{"compound": "MgZnO2", "space_group": "I41/amd", "method": "HSE06 hybrid DFT", "lowest optical phonon at the zone centre (negative if imaginary) [cm⁻¹]": 166.1}
{"compound": "Ba2 Bi1 O6 Zr1", "space_group": "P-1, #2", "method": "r2SCAN meta-GGA", "density [g/cm³]": 7.08}
{"compound": "Ag1 Bi2 K5", "space_group": "R-3m, #166", "method": "r2SCAN shifted to the HSE06 gap + SOC", "refractive index at 589 nm (across c)": 3.04, "refractive index at 589 nm (along c)": 3.53}
{"compound": "Ba1 Cs1 F6 In1", "space_group": "Imma, #74", "method": "r2SCAN meta-GGA", "field gradient Vzz (Cs) [×10²¹ V/m²]": 5.98, "field gradient's asymmetry (Cs)": 0.32, "quadrupole coupling size (Cs) [MHz]": 0.496, "highest NQR line (Cs) [MHz]": 0.105, "field gradient Vzz (Ba) [×10²¹ V/m²]": 12.1, "field gradient's asymmetry (Ba)": 0.73}
{"compound": "C15H15FN2O3", "space_group": "P-1, #2", "method": "r2SCAN+rVV10 shifted to the HSE06 gap", "refractive index at long wavelengths": 1.71, "electronic permittivity": 2.91, "refractive index at 589 nm": 1.74, "birefringence at long wavelengths": 0.178, "birefringence at 589 nm": 0.217, "Abbe number": 25}
{"compound": "monoclinic TiO(20-1) grown on TaN(10-10) [P-6m2]", "method": "r2SCAN+rVV10", "work of separation [J/m²]": 3.38, "shortest distance across [Å]": 2.19, "contact potential [eV]": -2.56}
{"compound": "Sn5Te4Se", "space_group": "I4/mmm", "method": "r2SCAN+rVV10", "mean Bader charge (Sn) [e]": 0.73, "mean Bader charge (Te) [e]": -0.68, "mean Bader charge (Se) [e]": -0.91}
{"compound": "Cs1 Ge1 Se4 Sm1", "space_group": "P2_12_12_1, #19", "method": "r2SCAN+rVV10", "elastic constant (C44) [GPa]": 9.9, "elastic constant (C55) [GPa]": 4.8, "elastic constant (C66) [GPa]": 12.5}